Crystal & Space group & Theory & Result \\
\hline
TlCu2Te2 & I4/mmm & r²SCAN & ρλ product along the least favorable axis 97.4 ×10⁻¹⁶ Ω m² \\
Dy5Ni2Sb & I4/mcm & r²SCAN & ρλ product along the least favorable axis 28.6 ×10⁻¹⁶ Ω m² \\
Ca2LaIn3 & Cmmm & r²SCAN & ρλ product along the least favorable axis 26.7 ×10⁻¹⁶ Ω m² \\
Hg2GaBr & P21/m & r2SCAN+rVV10 & ρλ product along the least favorable axis 111 ×10⁻¹⁶ Ω m² \\
Sr4PtAg & C2/c & r²SCAN & ρλ product along the least favorable axis 47.0 ×10⁻¹⁶ Ω m² \\
CoNbTe5 & Cmcm & r2SCAN+rVV10 & ρλ product along the least favorable axis 51.4 ×10⁻¹⁶ Ω m² \\
Ce2CmN3 & Immm & r²SCAN & ρλ product along the least favorable axis 72.8 ×10⁻¹⁶ Ω m² \\
SrCaPd2P2 & P-3m1 & r²SCAN & ρλ product along the least favorable axis 99.0 ×10⁻¹⁶ Ω m² \\
Fe5Zn2Al & I4/mmm & r²SCAN & ρλ product along the least favorable axis 14.3 ×10⁻¹⁶ Ω m²; spin polarisation of the current 57 % \\
La2Pt6SnB & R-3m & r²SCAN & ρλ product along the least favorable axis 25.5 ×10⁻¹⁶ Ω m² \\
Y16Mg3Pd4Al & R3m & r²SCAN & ρλ product along the least favorable axis 53.3 ×10⁻¹⁶ Ω m² \\
Ca2ZnIn8 & P4/mmm & r²SCAN & ρλ product along the least favorable axis 14.5 ×10⁻¹⁶ Ω m² \\
Sr2InTeO6 & P21/c & r²SCAN & ρλ product along the least favorable axis 42.9 ×10⁻¹⁶ Ω m² \\
Ba2Sr5Bi3P2 & I4/mmm & r2SCAN+rVV10 & ρλ product along the least favorable axis 173 ×10⁻¹⁶ Ω m² \\
BaZrZnAs3 & P2_1/m & r2SCAN+rVV10 & ρλ product along the least favorable axis 106 ×10⁻¹⁶ Ω m² \\
Hf3Al & P63/mmc & r²SCAN & ρλ product along the least favorable axis 42.3 ×10⁻¹⁶ Ω m² \\
MoRh3Zn2 & P4/mmm & r²SCAN & ρλ product along the least favorable axis 14.1 ×10⁻¹⁶ Ω m² \\
CaTiTaIr2 & I-4m2 & r²SCAN & ρλ product along the least favorable axis 17.8 ×10⁻¹⁶ Ω m² \\
niobium diselenide & P6_3mc & r2SCAN+rVV10 & ρλ product along the least favorable axis 163 ×10⁻¹⁶ Ω m²; spin polarisation of the current 31 % \\
Ta4Fe4Si7 & I4/mmm & r²SCAN & ρλ product along the least favorable axis 26.0 ×10⁻¹⁶ Ω m² \\
Pt2GaSb & P-6m2 & r²SCAN & ρλ product along the least favorable axis 17.2 ×10⁻¹⁶ Ω m² \\
Ta5RuRh4 & P4/mmm & r²SCAN & ρλ product along the least favorable axis 10.7 ×10⁻¹⁶ Ω m² \\
SrNiPuS3 & Cmcm & r²SCAN & ρλ product along the least favorable axis 531 ×10⁻¹⁶ Ω m²; spin polarisation of the current 100 % \\
LaPdGe & I4_1md & r²SCAN & ρλ product along the least favorable axis 32.7 ×10⁻¹⁶ Ω m² \\
Pd8Si2S & C2/m & r²SCAN & ρλ product along the least favorable axis 26.8 ×10⁻¹⁶ Ω m² \\
Sc2NiAl4Si2 & I4/mmm & r²SCAN & ρλ product along the least favorable axis 67.6 ×10⁻¹⁶ Ω m² \\
ScZr2Ru4Ga & R-3m & r²SCAN & ρλ product along the least favorable axis 15.3 ×10⁻¹⁶ Ω m² \\
strontium & P6_3/mmc & r²SCAN & ρλ product along the least favorable axis 43.9 ×10⁻¹⁶ Ω m²; spin polarisation of the current 43 % \\
Sc5Sb4Se & Immm & r²SCAN & ρλ product along the least favorable axis 37.5 ×10⁻¹⁶ Ω m² \\
MgPtZn2 & Pmmn & r²SCAN & ρλ product along the least favorable axis 14.2 ×10⁻¹⁶ Ω m² \\
ScNi2Zn2 & C2/m & r²SCAN & ρλ product along the least favorable axis 15.6 ×10⁻¹⁶ Ω m² \\
YAl & Cmcm & r²SCAN & ρλ product along the least favorable axis 28.2 ×10⁻¹⁶ Ω m²; spin polarisation of the current 36 % \\